First-principles data

HSE06 with spin–orbit coupling predicts that mobile electrons in orthorhombic Cs2Se3 [#36] has a Seebeck coefficient at 600 K (doping 1e+18 per cm³) of -550 μV/K, a Seebeck coefficient at 600 K (doping 1e+19 per cm³) of -353 μV/K, a Seebeck coefficient at 600 K (doping 1e+20 per cm³) of -169 μV/K and a Seebeck coefficient at 600 K (doping 1e+21 per cm³) of -38 μV/K.